At the r²SCAN+U level, ZnV2O6 (space group I4/mmm) shows a magnetic moment of 0.00 μB per formula unit.
At the DFT (r2SCAN) level, La2CdO4 (space group C2/m) shows a magnetic moment of 0.00 μB per formula unit.
According to HISS, CuZn₇O₈ (space group P4/mmm, No. 123) (remark: another spin order may be lower) has a magnetic moment of 1.00 μB per formula unit.
At the DFT (r2SCAN) level, CdAs₂ (space group P4₃2₁2, No. 96) shows a magnetic moment of 0.00 μB per formula unit.
According to r²SCAN+D4, ScSb₄Te₂ (space group R-3m, No. 166) has a magnetic moment of 0.00 μB per formula unit.
According to r²SCAN+rVV10, CaLiI₃ (space group P2₁/m, No. 11) has a magnetic moment of 0.00 μB per formula unit.
According to r²SCAN+U, VCdLiO₄ (space group Cmcm, No. 63) has a magnetic moment of 0.00 μB per formula unit.
According to DFT (r2SCAN), AlTaB (space group Cmcm, No. 63) has a magnetic moment of 0.00 μB per formula unit.
At the r²SCAN+rVV10 level, Ag2CdSiS4 (space group Pc) shows a magnetic moment of 0.00 μB per formula unit.
At the r²SCAN+U+rVV10 level, WCsCl₄ (space group P4/mmm, No. 123) shows a magnetic moment of 0.00 μB per formula unit.
At the DFT (r2SCAN) level, BiSnSc₄O (space group Cmcm, No. 63) shows a magnetic moment of 0.10 μB per formula unit.
At the hybrid DFT (HSE06) level, SrLa2MnAl2O9 (space group I4/mmm) shows a magnetic moment of 0.00 μB per formula unit.
According to DFT (r2SCAN), WZn₂O₅ (space group Cmcm, No. 63) has a magnetic moment of 0.00 μB per formula unit.
At the HSEsol level, monoclinic CuF₂ (space group P2₁/c, No. 14) (remark: in its own antiferromagnetic order) shows a magnetic moment of 0.00 μB per formula unit.
At the r²SCAN+rVV10 level, Sr2HgAs2 (space group Cmc21) shows a magnetic moment of 0.00 μB per formula unit.
According to DFT (r2SCAN), RhHgTeO₆ (space group C2/c, No. 15) has a magnetic moment of 1.00 μB per formula unit.
At the r²SCANh level, Mg₁₅GeSe₈S₈ (space group Fmm2, No. 42) shows a magnetic moment of 0.00 μB per formula unit.
At the DFT (r2SCAN) level, Ti₂MnLi₃S₆ (space group C2/m, No. 12) shows a magnetic moment of 0.00 μB per formula unit.
According to DFT (PBEsol), AgCo₃Ru (space group R3m, No. 160) (remark: another spin order may be lower) has a magnetic moment of 4.51 μB per formula unit.
At the DFT (r2SCAN) level, HfMg₂Li₂TeSe₄ (space group C2/m, No. 12) shows a magnetic moment of 0.00 μB per formula unit.
At the DFT (r2SCAN) level, In₄V (space group Im-3m, No. 229) (remark: another spin order may be lower) shows a magnetic moment of 1.00 μB per formula unit.
According to DFT (r2SCAN), Mn₂FeF₁₀ (space group Pc, No. 7) (remark: another spin order may be lower) has a magnetic moment of 12.00 μB per formula unit.
According to DFT (r2SCAN), NiSi (space group C2/m) has a magnetic moment of 0.00 μB per formula unit.
According to r²SCANh, wurtzite SiC has a magnetic moment of 0.00 μB per formula unit.